Computed values

HSE06 run on CrP2O6 in #15 finished: theoretical band gap = 4.82 eV
HSE06 run on IrAl8Ca3O16 in #8 finished: theoretical band gap = 3.20 eV